Computed values

formula & symmetry & theory & maximum local magnetic moment [μ_B] & magnetisation μ_0M [T] & E(lowest non-FM order) − E(FM) [meV per magnetic atom] \\
\hline
monoclinic F6Fe2NiO & C2/c & r2SCAN+U & 3.77 & 0.00 & -167.1 \\